First-principles data

Calculations on In2 Ir3 V1 (#123) with DFT (r2SCAN) yield an energy above hull of 138 meV/atom, a cohesive energy of 5.43 eV/atom, a states at Fermi level of 0.52 per eV per atom, an unenhanced Sommerfeld coefficient of 7.38 mJ/(mol K²), a density of 15.03 g/cm³ and a formation energy with spin-orbit coupling of -0.280 eV/atom. With DFT (r2SCAN), we obtain for Co1 Cu2 S8 Ti3 (#166) an energy above hull of 25 meV/atom, a cohesive energy of 4.71 eV/atom, a states at Fermi level of 0.36 per eV per atom, an unenhanced Sommerfeld coefficient of 11.9 mJ/(mol K²) and a density of 4.03 g/cm³. Calculations on Au2 Pt2 Zn3 (#12) with DFT (r2SCAN) yield an energy above hull of 99 meV/atom, a cohesive energy of 3.57 eV/atom, a states at Fermi level of 0.25 per eV per atom, an unenhanced Sommerfeld coefficient of 4.06 mJ/(mol K²), a density of 14.44 g/cm³ and a formation energy with spin-orbit coupling of -0.325 eV/atom. Calculations on Ir1 Zn3 (#139) with DFT (r2SCAN) yield an energy above hull of 10 meV/atom, a cohesive energy of 3.15 eV/atom, a states at Fermi level of 0.31 per eV per atom, an unenhanced Sommerfeld coefficient of 2.92 mJ/(mol K²), a density of 11.88 g/cm³ and a formation energy with spin-orbit coupling of -0.254 eV/atom. With DFT (r2SCAN), we obtain for Al4 Hf1 Ni2 Zn1 (#139) an energy above hull of 41 meV/atom, a cohesive energy of 4.47 eV/atom, a states at Fermi level of 0.38 per eV per atom, an unenhanced Sommerfeld coefficient of 7.20 mJ/(mol K²), a density of 6.86 g/cm³ and a formation energy with spin-orbit coupling of -0.530 eV/atom. Calculations on La1 Rh1 Zn1 (#189) with DFT (r2SCAN) yield an energy above hull of 22 meV/atom, a cohesive energy of 4.30 eV/atom, a states at Fermi level of 0.45 per eV per atom, an unenhanced Sommerfeld coefficient of 3.21 mJ/(mol K²) and a density of 8.23 g/cm³. With PBEsol+DMFT, we obtain for Cu2 Mo1 Se4 (#39) an electronic heat capacity coefficient γ of 12.999 mJ/(mol K²). With r2SCAN+rVV10, we obtain for La1 Sb1 Y2 (#63) an energy above hull of 42 meV/atom, a cohesive energy of 4.67 eV/atom, a states at Fermi level of 0.67 per eV per atom, an unenhanced Sommerfeld coefficient of 6.32 mJ/(mol K²), a density of 5.75 g/cm³ and a formation energy with spin-orbit coupling of -0.741 eV/atom. In the lab, ThC (Fm-3m) shows a standard entropy of 59 J/(mol K) (298 K). Calculations on rock salt ThC with r2SCAN, harmonic yield a ratio of the lowest phonon gap's upper edge to its lower (1 if there is no gap) by r2SCAN of 1, a zero-point energy by r2SCAN of 37.5 meV per atom and a vibrational entropy at 298 K by r2SCAN of 62.8 J/(mol K). With PBEsol+DMFT, we obtain for Gd2NiZn3 (Pmm2) an electronic heat capacity coefficient γ of 10.956 mJ/(mol K²). Calculations on As1 Nb1 Se5 (#11) with r2SCAN+rVV10 yield an energy above hull of 28 meV/atom, a cohesive energy of 3.82 eV/atom, a states at Fermi level of 0.28 per eV per atom, an unenhanced Sommerfeld coefficient of 4.62 mJ/(mol K²) and a density of 5.83 g/cm³. With DFT (r2SCAN), we obtain for Heusler YPd2Sb an energy above hull of 120 meV/atom, a cohesive energy of 4.61 eV/atom, a states at Fermi level of 0.29 per eV per atom, an unenhanced Sommerfeld coefficient of 2.72 mJ/(mol K²), a density of 9.05 g/cm³ and a formation energy with spin-orbit coupling of -0.885 eV/atom. Calculations on Gd1 Nb1 O4 (#13) with DFT (r2SCAN) yield a vibrational entropy (50 K) of 7.2 J/(mol K), a vibrational entropy (100 K) of 28.2 J/(mol K), a vibrational entropy (200 K) of 76.8 J/(mol K), a vibrational entropy (298 K) of 118.2 J/(mol K), a vibrational entropy (600 K) of 207.6 J/(mol K) and a vibrational entropy (1000 K) of 280.2 J/(mol K). With PBEsol+DMFT, we obtain for Ag1 Pt1 Ti4 (#123) an electronic heat capacity coefficient γ of 9.696 mJ/(mol K²). Calculations on Mn1 S2 (#194) with PBEsol+DMFT yield an electronic heat capacity coefficient γ of 21.390 mJ/(mol K²). Calculations on Ge1 Pd7 (#225) with DFT (r2SCAN) yield an energy above hull of 48 meV/atom, a cohesive energy of 4.26 eV/atom, a states at Fermi level of 1.21 per eV per atom, an unenhanced Sommerfeld coefficient of 22.88 mJ/(mol K²) and a density of 11.44 g/cm³.